{"formula": "Zr₃Ni₈Cu", "sg": "R3m, #160", "xc": "r2SCAN", "Im ε_inter at ħω = 0.5 eV": 101, "Im ε_inter at ħω = 0.75 eV": 64, "Im ε_inter at ħω = 1 eV": 48, "Im ε_inter at ħω = 1.25 eV": 52, "Im ε_inter at ħω = 1.5 eV": 44, "Im ε_inter at ħω = 2 eV": 25}
{"formula": "CaScSn₆", "sg": "P4/mmm, #123", "xc": "r2SCAN", "Im ε_inter at ħω = 0.5 eV": 150, "Im ε_inter at ħω = 0.75 eV": 90, "Im ε_inter at ħω = 1 eV": 72, "Im ε_inter at ħω = 1.25 eV": 53, "Im ε_inter at ħω = 1.5 eV": 41, "Im ε_inter at ħω = 2 eV": 26}